Computed values

crystal  space group  case  functional  result
Sc$_4$MgB$_6$  Cmmm  -  DFT-r2SCAN  ρ 3.30 g/cm3; energy above the convex hull of competing phases 42 meV atom⁻¹; cohesive energy (E$_{coh}$) 5.70 eV per atom; DOS at the Fermi level 0.40 per eV per atom
Zr4SbC2As  P-6m2  -  DFT-r2SCAN  cell volume per atom 17.2 Å^3/atom
4H-SnSe$_2$  -  temperature: 300 K  r2SCAN+rVV10  frequency ω at which the normalized cumulative κ$_L$ reaches 50% 49 cm^-1; frequency ω at which the normalized cumulative κ$_L$ reaches 90% 110 cm^-1
Sr$_2$RhSb$_2$  C2/m  -  r2SCAN+rVV10  plasma frequency 2.86 eV; RMS Fermi velocity 3.77 ×10⁵ m/s; figure of merit ρ$_{0λ}$ 24.6 ×10⁻¹⁶ Ω m²; lowest plasma frequency ω$_p$ 1.96 eV; maximum plasma frequency 4.02 eV; resistivity–mean free path product along the best axis 13.2 ×10⁻¹⁶ Ω m²